Calculated properties

Al3PtHf2 (P63/mmc)
functional: r2SCAN
field gradient Vzz (Al): 1.10 ×10²¹ V/m²
field gradient's asymmetry (Al): 0.38

RbVO5P (P212121)
functional: r2SCAN+U
field gradient Vzz (Rb): -3.71 ×10²¹ V/m²
field gradient's asymmetry (Rb): 0.24
quadrupole coupling size (Rb): 12.0 MHz
highest NQR line (Rb): 6.04 MHz
field gradient Vzz (V): 6.60 ×10²¹ V/m²
field gradient's asymmetry (V): 0.17

GaRbH3 (Imm2)
functional: r2SCAN
field gradient Vzz (Rb): 2.58 ×10²¹ V/m²
field gradient's asymmetry (Rb): 0.03
quadrupole coupling size (Rb): 8.34 MHz
highest NQR line (Rb): 4.17 MHz
field gradient Vzz (Ga): -4.48 ×10²¹ V/m²
field gradient's asymmetry (Ga): 0.05

Li6SeO6 (R-3)
functional: r2SCAN
field gradient Vzz (Li): -0.195 ×10²¹ V/m²
field gradient's asymmetry (Li): 0.63
quadrupole coupling size (Li): 0.188 MHz
highest NQR line (Li): 0.100 MHz
field gradient Vzz (Se): 0.26 ×10²¹ V/m²
field gradient's asymmetry (Se): 0.00

NH4NiWSe4 (P1)
functional: r2SCAN+rVV10
field gradient Vzz (N): -0.40 ×10²¹ V/m²
field gradient's asymmetry (N): 0.68
quadrupole coupling size (N): 0.197 MHz
highest NQR line (N): 0.181 MHz
field gradient Vzz (Ni): -14.2 ×10²¹ V/m²
field gradient's asymmetry (Ni): 0.23

Zn2Pt3Ti (P4/mmm)
functional: r2SCAN
field gradient Vzz (Zn): -1.03 ×10²¹ V/m²
field gradient's asymmetry (Zn): 0.00
quadrupole coupling size (Zn): 3.02 MHz
highest NQR line (Zn): 0.907 MHz

Zn3PdZr4 (P4/mmm)
functional: r2SCAN
field gradient Vzz (Pd): -6.96 ×10²¹ V/m²
field gradient's asymmetry (Pd): 0.00
quadrupole coupling size (Pd): 111 MHz
highest NQR line (Pd): 33.3 MHz

MnFe14Si (Cmmm)
functional: r2SCAN
field gradient Vzz (Mn): 4.17 ×10²¹ V/m²
field gradient's asymmetry (Mn): 0.09
quadrupole coupling size (Mn): 33.3 MHz
highest NQR line (Mn): 9.96 MHz
field gradient Vzz (Si): 0.40 ×10²¹ V/m²
field gradient's asymmetry (Si): 0.50

In5AgSe8 (C2)
functional: r2SCAN+rVV10
field gradient Vzz (Ag): 1.60 ×10²¹ V/m²
field gradient's asymmetry (Ag): 0.21

Rh3La2Sb2 (I213)
functional: r2SCAN
field gradient Vzz (La): -5.73 ×10²¹ V/m²
field gradient's asymmetry (La): 0.00
quadrupole coupling size (La): 28.5 MHz
highest NQR line (La): 6.11 MHz
field gradient Vzz (Rh): -10.8 ×10²¹ V/m²
field gradient's asymmetry (Rh): 0.03

UBaRbBr6 (P-31c)
functional: r2SCAN+U
field gradient Vzz (Rb): 0.85 ×10²¹ V/m²
field gradient's asymmetry (Rb): 0.00
quadrupole coupling size (Rb): 2.75 MHz
highest NQR line (Rb): 1.38 MHz
field gradient Vzz (Ba): 4.16 ×10²¹ V/m²
field gradient's asymmetry (Ba): 0.00

YPdCu (C2/m)
functional: r2SCAN
field gradient Vzz (Cu): 3.65 ×10²¹ V/m²
field gradient's asymmetry (Cu): 0.26
quadrupole coupling size (Cu): 19.4 MHz
highest NQR line (Cu): 9.83 MHz

Ni3FeY2Ge4 (P-4m2)
functional: r2SCAN
field gradient Vzz (Y): 2.01 ×10²¹ V/m²
field gradient's asymmetry (Y): 0.34
field gradient Vzz (Fe): -3.24 ×10²¹ V/m²
field gradient's asymmetry (Fe): 0.00

MgZn2O3 (Imm2)
functional: r2SCAN
field gradient Vzz (Mg): -0.21 ×10²¹ V/m²
field gradient's asymmetry (Mg): 0.55
quadrupole coupling size (Mg): 0.993 MHz
highest NQR line (Mg): 0.283 MHz
field gradient Vzz (Zn): -0.24 ×10²¹ V/m²
field gradient's asymmetry (Zn): 0.22

Sr2PaO4 (Pbam)
functional: r2SCAN
field gradient Vzz (Sr): -4.73 ×10²¹ V/m²
field gradient's asymmetry (Sr): 0.83
quadrupole coupling size (Sr): 34.9 MHz
highest NQR line (Sr): 5.47 MHz

Cs5SbSe4Br2 (Amm2)
functional: r2SCAN+rVV10
field gradient Vzz (Sb): 2.29 ×10²¹ V/m²
field gradient's asymmetry (Sb): 0.32
quadrupole coupling size (Sb): 30.1 MHz
highest NQR line (Sb): 8.84 MHz
field gradient Vzz (Br): -3.07 ×10²¹ V/m²
field gradient's asymmetry (Br): 0.06

AlGa2Rh4Y (R-3m)
functional: r2SCAN
field gradient Vzz (Al): -1.29 ×10²¹ V/m²
field gradient's asymmetry (Al): 0.00
quadrupole coupling size (Al): 4.57 MHz
highest NQR line (Al): 1.37 MHz

Ga4Mg3Ca2 (Cmce)
functional: r2SCAN
field gradient Vzz (Ca): 1.82 ×10²¹ V/m²
field gradient's asymmetry (Ca): 0.83
quadrupole coupling size (Ca): 1.79 MHz
highest NQR line (Ca): 0.355 MHz

C16H12MnN2O4 (P-1)
functional: r2SCAN+rVV10
field gradient Vzz (N): -7.89 ×10²¹ V/m²
field gradient's asymmetry (N): 0.26
quadrupole coupling size (N): 3.90 MHz
highest NQR line (N): 3.18 MHz
field gradient Vzz (Mn): 1.55 ×10²¹ V/m²
field gradient's asymmetry (Mn): 0.82

TcRbHCl6 (P1)
functional: r2SCAN+rVV10
field gradient Vzz (Rb): 2.10 ×10²¹ V/m²
field gradient's asymmetry (Rb): 0.61
quadrupole coupling size (Rb): 6.77 MHz
highest NQR line (Rb): 3.59 MHz
field gradient Vzz (Tc): 10.9 ×10²¹ V/m²
field gradient's asymmetry (Tc): 0.05

ZnBa2SbS5 (Cmc21)
functional: r2SCAN+rVV10
field gradient Vzz (Zn): 7.25 ×10²¹ V/m²
field gradient's asymmetry (Zn): 0.37
quadrupole coupling size (Zn): 21.4 MHz
highest NQR line (Zn): 6.25 MHz
field gradient Vzz (Sb): -10.1 ×10²¹ V/m²
field gradient's asymmetry (Sb): 0.16

Sr3GeO5 (P4/ncc)
functional: r2SCAN
field gradient Vzz (Ge): -3.02 ×10²¹ V/m²
field gradient's asymmetry (Ge): 0.00
quadrupole coupling size (Ge): 14.3 MHz
highest NQR line (Ge): 2.38 MHz

Sn3CoLa (I4mm)
functional: r2SCAN
field gradient Vzz (La): -0.43 ×10²¹ V/m²
field gradient's asymmetry (La): 0.00
quadrupole coupling size (La): 2.16 MHz
highest NQR line (La): 0.463 MHz
field gradient Vzz (Co): -2.97 ×10²¹ V/m²
field gradient's asymmetry (Co): 0.00

GaNi2La5 (I4/mcm)
functional: r2SCAN
field gradient Vzz (Ni): -4.49 ×10²¹ V/m²
field gradient's asymmetry (Ni): 0.11
quadrupole coupling size (Ni): 17.6 MHz
highest NQR line (Ni): 8.82 MHz
field gradient Vzz (Ga): -1.76 ×10²¹ V/m²
field gradient's asymmetry (Ga): 0.00

Sr3Zn2Ga9 (Immm)
functional: r2SCAN
field gradient Vzz (Zn): 1.79 ×10²¹ V/m²
field gradient's asymmetry (Zn): 0.30
quadrupole coupling size (Zn): 5.29 MHz
highest NQR line (Zn): 1.56 MHz

ScY2P2 (P4/mbm)
functional: r2SCAN
field gradient Vzz (Y): -2.50 ×10²¹ V/m²
field gradient's asymmetry (Y): 0.71
field gradient Vzz (Sc): -1.99 ×10²¹ V/m²
field gradient's asymmetry (Sc): 0.00
quadrupole coupling size (Sc): 10.6 MHz
highest NQR line (Sc): 2.26 MHz

LaOs4B4 (P42/n)
functional: r2SCAN
field gradient Vzz (La): 15.4 ×10²¹ V/m²
field gradient's asymmetry (La): 0.00
quadrupole coupling size (La): 76.9 MHz
highest NQR line (La): 16.5 MHz
field gradient Vzz (B): 1.40 ×10²¹ V/m²

Zr4CS (C2/m)
functional: r2SCAN
field gradient Vzz (C): 0.27 ×10²¹ V/m²
field gradient's asymmetry (C): 0.11
field gradient Vzz (S): -0.91 ×10²¹ V/m²
field gradient's asymmetry (S): 0.65
quadrupole coupling size (S): 1.52 MHz
highest NQR line (S): 0.813 MHz

Rh4LaSr (F-43m)
functional: r2SCAN
field gradient Vzz (Sr): 0.00 ×10²¹ V/m²
field gradient Vzz (La): 0.00 ×10²¹ V/m²
field gradient Vzz (Rh): -5.46 ×10²¹ V/m²
field gradient's asymmetry (Rh): 0.00

AuBaGe3 (I4mm)
functional: r2SCAN
field gradient Vzz (Ba): 2.23 ×10²¹ V/m²
field gradient's asymmetry (Ba): 0.00
quadrupole coupling size (Ba): 12.7 MHz
highest NQR line (Ba): 6.36 MHz

TiK2Po3 (C2/c)
functional: r2SCAN+rVV10
field gradient Vzz (K): 1.44 ×10²¹ V/m²
field gradient's asymmetry (K): 0.22
quadrupole coupling size (K): 2.10 MHz
highest NQR line (K): 1.06 MHz
field gradient Vzz (Ti): 1.06 ×10²¹ V/m²
field gradient's asymmetry (Ti): 0.09

BaSrGa2Ge2 (P63/mmc)
functional: r2SCAN
field gradient Vzz (Ge): -2.64 ×10²¹ V/m²
field gradient's asymmetry (Ge): 0.00
quadrupole coupling size (Ge): 12.5 MHz
highest NQR line (Ge): 2.08 MHz